Calculations on SnSe$_2$(0001) (P$\bar{3}$m1) with a ScSi(111) (Cmcm) overlayer with r2SCAN+rVV10 yield a d$_{min}$ (film–substrate) of 2.27 Å and an interface dipole potential of -1.47 eV. With r2SCAN+rVV10 with HSE06 band edges, we obtain for F-43m CdS(110) on P4/nmm LaCuOSe(102) a valence band offset E$_v$(film) − E$_v$(substrate) of -1.25 eV and a conduction band offset E$_c$(film) − E$_c$(substrate) of -1.76 eV. With PBEsol, we obtain for Al$_2$B$_5$N$_6$P in R3m ((0001) in-plane biaxial strain of +3%, no out-of-plane cell relaxation) a softest optical mode frequency at q = 0 (negative if unstable) of 110.7 cm⁻¹. Calculations on CuIrS$_2$ (copper iridium sulfide) in R$\bar{3}$m with r2SCAN yield a shear modulus G of 33.3 GPa, a Young's modulus E of 91.8 GPa, a Poisson ratio (ν) of 0.38, a ρ of 7.22 g/cm^3, a bulk modulus of 118 GPa and a universal elastic anisotropy index of 4.1. Calculations on Y$_2$Au$_3$Al$_4$Sn intermetallic in P$\bar{4}$m2 with r2SCAN yield a bare plasma frequency ω$_{pl}$ of 4.83 eV, an RMS Fermi velocity of 7.61 ×10⁵ m/s, an interconnect figure of merit ρλ of 17.3 ×10⁻¹⁶ Ω m², a minimum unscreened plasma frequency of 3.20 eV, a maximum plasma energy ħω_p of 5.47 eV and a resistivity–mean free path product along the best axis of 13.9 ×10⁻¹⁶ Ω m². Calculations on Mg$_2$CrMoN$_4$ (magnesium chromium molybdenum nitride) in P$\bar{6}$m2 (superlattice with 1/1 periodicity) with PET-OMat-S (machine-learned potential) yield a θ$_D$ from elastic constants of 874.7 K. With r2SCAN, we obtain for the O 1s core level of dehydroxylated pyrophyllite (Al2Si4O11) in P-1 (reference: IrO2, in space group 136) a core-electron binding energy (CEBE) measured from the VB top of 530.58 eV, a ΔBE of 0.58 eV, an initial-state shift of -2.74 eV and a final-state relaxation component of ΔBE of 3.33 eV. With r2SCAN, we obtain for V$_2$LiO$_6$H in C2/c a m* of holes at 7° from the a-axis of 2.5 mₑ, a valence-band hole effective mass at an angle of 7° to the reciprocal axis c* of 12 mₑ and a hole effective mass along [010] of 27 mₑ.